Calculated properties

According to r2SCAN, ZrCoRhSn [F4̄3m, No. 216] has a formation energy per atom of -0.63 eV per atom.
At the r2SCAN level, AgCd₃(CO₃)₄ [C2, No. 5] shows a formation energy per atom of -1.31 eV per atom.
At the LDA level, RhNiSi3Ge [P21/m] (remark: doubtful: it includes the strain energy of another functional's geometry) shows a formation energy per atom of -0.42 eV per atom.
According to HSE06, PbCdTe₂ [P4/mmm, No. 123] (remark: doubtful: it includes the strain energy of another functional's geometry) has a formation energy per atom of -0.08 eV per atom.
At the PET-MAD-S 1.6 (machine-learned potential) level, ordered In₀.₇₅Ga₀.₂₅P₀.₂₅Sb₀.₇₅ [Pm, No. 6] shows a formation energy per atom of -0.24 eV per atom.
At the optPBE-vdW level, RbNaCdF₆ [P312, No. 149] (remark: doubtful: a missing or small moment may come from starting with too little spin, or none) shows a formation energy per atom of -2.02 eV per atom.
According to r2SCAN, Sr₇Cu₄₄As₂₃ [Fm3̄m, No. 225] has a formation energy per atom of -0.29 eV per atom.
At the r2SCAN level, ordered Mg₀.₅Zn₀.₅Cu₂ [F4̄3m, No. 216] shows a formation energy per atom of -0.06 eV per atom.